monoclinic Cu2 Mg1 S1 Si1 Te3 (space group #8) by r2SCAN and r2SCAN+rVV10 -> largest Pockels coefficient 5.16 pm/V, largest n3r 133 pm/V, largest n3r over the permittivity along the field 12.4 pm/V
La2Si2O7 (space group P1) by r2SCAN -> largest Pockels coefficient 1.51 pm/V, largest n3r 9.79 pm/V, largest n3r over the permittivity along the field 0.73 pm/V
orthorhombic P2 Zn1 (space group #33) by r2SCAN -> largest Pockels coefficient 2.38 pm/V, largest n3r 66.1 pm/V, largest n3r over the permittivity along the field 6.51 pm/V
half-Heusler ZrNiSn by r2SCAN -> largest Pockels coefficient 1.68 pm/V, largest n3r 143 pm/V, largest n3r over the permittivity along the field 5.79 pm/V, refractive index 4.397
rhombohedral Cd5 S1 Te4 (space group #160) by r2SCAN and r2SCAN+rVV10 -> largest Pockels coefficient 6.13 pm/V, largest n3r 121 pm/V, largest n3r over the permittivity along the field 11.6 pm/V
cubic Fe1 Ru1 Si1 Ti1 (space group #216) by r2SCAN -> largest Pockels coefficient 0.58 pm/V, largest n3r 77.3 pm/V, largest n3r over the permittivity along the field 1.50 pm/V, refractive index 5.113
tetragonal Br3 Nb1 O1 (space group #113) by r2SCAN and r2SCAN+rVV10 -> largest Pockels coefficient 0.72 pm/V, largest n3r 7.21 pm/V, largest n3r over the permittivity along the field 0.84 pm/V